Simulation summary

We ran HSE06 on rhombohedral ordered Sn₀.₂Si₀.₃Ge₀.₅ (space group R3m, rhombohedral) and found that its volume of the conventional unit cell (hexagonal axes) is 725.3 Å³, its number of atoms in the cell is 30 and its volume per atom is 24.18 Å³.
We ran SevenNet-0 (machine-learned potential) on orthorhombic NiRhMo₂ (space group Pmmn, orthorhombic) and found that its unit cell volume is 112.0 Å³, its number of formula units Z is 2 and its volume per atom is 14.00 Å³.
We ran PET-OMAD-S+D3(BJ) (machine-learned potential) on YSc3S6 (space group Cm) and found that its unit cell volume (20 atoms) is 409.3 Å³ and its volume per atom is 20.47 Å³.
When HfSnSi2O8 (space group Cm) is calculated with MACE-MPA-0 (machine-learned potential), the conventional cell volume (Z = 2) is 274.3 Å³ and the volume per atom is 11.43 Å³.
When MgCuZn2 (space group P4/mmm) is calculated with GGA-PBEsol, the conventional cell volume (Z = 1) is 58.27 Å³ and the volume per atom is 14.57 Å³.
When orthorhombic AgCs₂Sb (space group Cmcm, orthorhombic) is calculated with GGA-PBEsol, the unit cell volume is 642.1 Å³ and the number of atoms in the cell is 16.
We ran r2SCAN+D3 on orthorhombic BiTeI (bismuth tellurium iodide) (space group Pnma, orthorhombic) and found that its unit-cell volume is 447.7 Å³, its number of atoms in the cell is 12 and its volume per atom is 37.31 Å³.
We ran r²SCAN on L12 NbRu3 (space group Pm-3m) and found that its unit cell volume is 58.04 Å³ and its number of formula units Z is 1.
When orthorhombic VHf₃Si₄Ge₄ (space group C222, orthorhombic) is calculated with SevenNet-0 (machine-learned potential), the volume of the conventional unit cell is 387.3 Å³, the number of atoms in the cell is 24 and the volume per atom is 16.14 Å³.
We ran GGA-PBE on TaMoCN (space group P3m1) and found that its cell volume V is 43.15 Å³ and its number of atoms in the cell is 4.
When orthorhombic PbBr₂ (plumbous bromide) (space group Pbcn, orthorhombic) is calculated with HSEsol, the cell volume V is 436.8 Å³ and the number of formula units Z is 4.
We ran r²SCAN on Sr3Al2N4 (space group Pnna) and found that its unit-cell volume (36 atoms) is 564.1 Å³ and its volume per atom is 15.67 Å³.